First-principles data

DFT (r2SCAN) run on MgAs2O5 (P-1) finished: mean surface energy of the equilibrium shape = 0.57 J/m², share of the equilibrium shape on its main form of face = 24 %, flatness of the equilibrium shape = 1.01, elongation of the equilibrium shape = 1.88, sphericity of the equilibrium shape = 0.85, formation energy of a 5 nm particle = -1.689 eV per atom
DFT (PBEsol) run on LaSi (Cmcm) finished: mean surface energy of the equilibrium shape = 0.92 J/m², share of the equilibrium shape on its main form of face = 49 %, flatness of the equilibrium shape = 1.18, elongation of the equilibrium shape = 1.25, sphericity of the equilibrium shape = 0.88, formation energy of a 5 nm particle = -0.580 eV per atom